Calculated properties

crystal & space group & functional & result \\
\hline
Ga3La2Pt4 & Cmce, orthorhombic & DFT (r2SCAN) & spread of the superconducting gap over the Fermi surface in r2SCAN 41 %; coherence length without defects in r2SCAN 36 nm; London penetration depth without defects in r2SCAN 99 nm; product of λ and the phonons' mean square energy in r2SCAN 95 meV²; logarithmic mean energy of the phonons that couple in r2SCAN 6.4 meV \\
N4TaTi4 & I4/m, tetragonal & DFT (r2SCAN) & spread of the superconducting gap over the Fermi surface in r2SCAN 60 %; coherence length without defects in r2SCAN 151 nm; London penetration depth without defects 70 nm; product of λ and the phonons' mean square energy in r2SCAN 951 meV²; logarithmic mean energy of the phonons that couple in r2SCAN 33.1 meV \\
Hg5Tm & Cmmm, orthorhombic & DFT (r2SCAN) & spread of the superconducting gap over the Fermi surface in r2SCAN 34 %; coherence length without defects in r2SCAN 235 nm; London penetration depth without defects in r2SCAN 46 nm; product of λ and the phonons' mean square energy 30.6 meV²; logarithmic mean energy of the phonons that couple in r2SCAN 3.8 meV \\